Crystal & Symmetry & Functional & Result \\
\hline
SrH$_{4}$P$_{2}$O$_{6}$ & P$\bar{1}$ & r2SCAN+rVV10 & layer thickness between outermost nuclei 8.03 Å; layer spacing in the crystal 7.36 Å; shortest contact between layers 1.72 Å \\
Ba$_{5}$O$_{4}$(OH)$_{2}$ & P$\bar{3}$m1 & r2SCAN+rVV10 & layer thickness between outermost nuclei 17.20 Å; layer strain when freed 0.2 %; layer spacing in the crystal 18.14 Å; shortest contact between layers 2.45 Å \\